Computed values

La5Ga2Te (I4/mcm) by r2SCAN meta-GGA (remark: metallic, and in good metals electrons carry most of the heat) → speed of longitudinal sound waves 3.21 km s⁻¹, shear sound velocity 1.69 km s⁻¹, mean sound velocity v_m 1.88 km s⁻¹, Debye temperature 178 K, glass limit of κ_lat 0.37 W/(m K)